When Au1 Cu1 Sn1 (space group I4/mmm) is calculated with LDA (VWN), the density of states within about 0.2 eV of the Fermi level is 0.298 states/eV per atom.
We ran optPBE-vdW on Ge2 Sr1 (space group R-3m) and found that its density of states within about 0.2 eV of the Fermi level is 0.148 states/eV per atom.
We ran MS2 on Ag3Cd (space group Pm-3m) and found that its density of states within about 0.2 eV of the Fermi level is 0.271 states/eV per atom and its mean Fermi velocity is 12.74 10⁵ m/s.
We ran PBEsol on a slab cut parallel to the (10-10) plane of Cu6 La2 Sr1 (about 13 Å thick ({11-20} on the underlying hexagonal axes)) and found that its density of states within about 0.2 eV of the Fermi level is 0.772 states/eV per atom.
We ran PBEsol+SOC on Ir2 Ta1 (space group Fd-3m) and found that its density of states within about 0.2 eV of the Fermi level is 1.009 states/eV per atom.
We ran PBEsol on Ba1 Ge1 O1 (space group R-3m) (on the lattice of BaGeF) and found that its density of states within about 0.2 eV of the Fermi level is 0.309 states/eV per atom.
When Ni1 V2 (space group I4/mmm) is calculated with HSE12s, the density of states within about 0.2 eV of the Fermi level is 1.245 states/eV per atom and the mean Fermi velocity is 2.814 10⁵ m/s.
We ran r2SCAN on Co1 Fe2 Mn1 Ni1 (space group P4mm) and found that its density of states within about 0.2 eV of the Fermi level is 0.833 states/eV per atom, its spin polarisation near the Fermi level is -32.71 % and its largest spin moment on one atom is 2.860 μB.
When Ag2 Ba1 Ca1 Cd2 (space group P-3m1) (on the lattice of BaCaAu2Ag2) is calculated with PBEsol, the density of states within about 0.2 eV of the Fermi level is 0.597 states/eV per atom, the Drude plasma energy (mean over directions) is 4.394 eV, the Drude plasma energy (in the basal plane) is 4.963 eV, the resistivity times mean free path, ρλ (mean over directions) is 15.35 10⁻¹⁶ Ω m² and the resistivity times mean free path, ρλ (in the basal plane) is 12.52 10⁻¹⁶ Ω m².
We ran optPBE-vdW on CoNiSn6 (space group R-3) and found that its density of states within about 0.2 eV of the Fermi level is 0.662 states/eV per atom.
When Sc1 Te1 Y1 (space group P4/nmm) is calculated with LDA, the density of states within about 0.2 eV of the Fermi level is 0.885 states/eV per atom.
We ran r2SCAN+SOC on Mn1 Zn1 (space group P4/mmm) (on the lattice of MnAl) and found that its density of states within about 0.2 eV of the Fermi level is 0.634 states/eV per atom, its largest spin moment on one atom is 3.614 μB and its largest orbital moment on one atom, in size is 0.001 μB. In experiments on unstrained Mn0.50Zn0.50 (alloy, β1, CsCl type, Pm-3m), the ordered moment is 3.4 μB (for Mn, canted, total Mn moment, neutron diffraction).